r²SCAN+rVV10 predicts that potassium strontium uranium sulfide (K₃Sr₂US₆) (space group C2/m, no. 12) has a magnetic moment of 1.00 μB/formula unit.
DFT (PBE) gives lithium mercury oxide (Li₂HgO₂) (space group I4/mmm, no. 139) a magnetic moment of 0.00 μB/formula unit.
DFT (r2SCAN) gives Ba₄Sc₂Cr₄HfV₂As₂O₈ (space group P4/mmm, no. 123) (remark: the magnetic order is undecided) a total magnetic moment of 8.40 μB per formula unit.
DFT (r2SCAN) gives WP2 (space group Cmc21) a total spin moment of 0.00 μB/formula unit.
DFT (r2SCAN) gives barium titanium oxide (Ba₂Ti₅O₉) (space group P4/mmm, no. 123) (remark: the magnetic order is undecided) a magnetic moment of 0.37 μB/formula unit.
DFT (r2SCAN) predicts that LaPd₅In₂ intermetallic (space group I4/mmm, no. 139) has a magnetic moment of 0.00 μB/formula unit.
DFT (r2SCAN) gives Ag₈Hg₃FeGe₄O₁₆ (space group Imm2, no. 44) (remark: the magnetic order is undecided) a total spin moment of 4.51 μB per formula unit.
DFT (r2SCAN) gives thorium boride (ThB₄) (space group P4/mbm, no. 127) a magnetic moment of 0.00 μB/formula unit.
optB88-vdW gives Ni₃Cu₂ intermetallic (space group R3̄m, no. 166) (remark: other calculations of this phase find no net moment) a total spin moment of 1.45 μB per formula unit.
DFT (r2SCAN) predicts that RhIr₆ intermetallic (space group R3̄, no. 148) has a total spin moment of 0.00 μB/formula unit.
DFT (r2SCAN) predicts that Sc₅ZrIn₂ intermetallic (space group Pbam, no. 55) has a total spin moment per formula unit of 4.36 μB.
DFT (r2SCAN) gives Pt2Rh3O7 (space group P3) a total spin moment of 0.00 μB per formula unit.
HSE12s gives NaNiO2 (space group P21/c) (remark: other calculations of this phase find no net moment) a total spin moment of 1.0 μB/formula unit.
DFT (r2SCAN) gives LiSr₁₂Cu₁₁Sc₁₂Se₃₆ (space group Imm2, no. 44) a magnetic moment of 0.00 μB/formula unit.
vdW-DF-cx predicts that LaGeI (space group R3̄m, no. 166) has a total magnetic moment per formula unit of 0.00 μB.
r²SCAN+rVV10 predicts that Na₃Np₂SbTe₆ (space group C2/m, no. 12) has a net moment per formula unit of 0.00 μB.
r²SCAN+rVV10 gives MgSb₂Br₂ (space group R3̄m, no. 166) a total magnetic moment of 0.00 μB/formula unit.
DFT (PBE) predicts that strontium titanium manganese sulfide (Sr₂TiMnS₆) (space group Fm3̄m, no. 225) (remark: another spin order may be lower) has a net magnetic moment of 3.00 μB per formula unit.
r²SCAN+rVV10 predicts that rubidium sodium uranium telluride (Rb₃NaU₃Te₈) (space group R3̄m, no. 166) has a total magnetic moment per formula unit of 0.00 μB.
DFT (r2SCAN) predicts that TlBI₄ (space group I4₁/amd, no. 141) has a total magnetic moment of 0.00 μB per formula unit.
DFT (r2SCAN) predicts that Lu4Zn15 (space group Pmmm) has a total spin moment per formula unit of 0.00 μB.
DFT (r2SCAN) gives MnPd₅ intermetallic (space group Amm2, no. 38) (remark: another spin order may be lower) a net magnetisation per formula unit of 5.68 μB.
HSE06+D3 gives FeGe(OH)₆ (space group P1, no. 1) (remark: D3 may have made this false) a total spin moment per formula unit of 2.00 μB.
DFT (r2SCAN) gives SrSnO3 (space group P63/mmc) a total magnetic moment per formula unit of 0.00 μB.